According to DFT (r2SCAN), YbNi2Si2 (space group I4/mmm) has a log moment slope with log volume of -1.72 and a hydrostatic bulk modulus of 129 GPa.

At the DFT (r2SCAN) level, MnRuIrSn (space group F4̄3m, no. 216) shows a sizes of spin moments (with spin-orbit coupling, Mn) of 3.91 μB and a sizes of spin moments (with spin-orbit coupling, Ru) of 0.19 μB.

According to DFT (r2SCAN), Sr₂Hf₃O₈ (space group C2/m, no. 12) has a rms displacement at 298 K (O, a) of 0.083 Å, a rms displacement at 298 K (O, b) of 0.081 Å and a rms displacement at 298 K (O, c) of 0.081 Å.

At the DFT (r2SCAN) level, LaBi₂O₄Te (space group P4/mmm, no. 123) shows a unscreened plasma energy of free electrons of 2.94 eV, a least unscreened plasma energy over polarisations of 0.20 eV, a lowest plasmon of 9.06 eV, a sunlight absorbed by an opaque piece of 71 %, a daylight through a 10 nm film of 87 % and a width of hyperbolic range of 0.75 eV.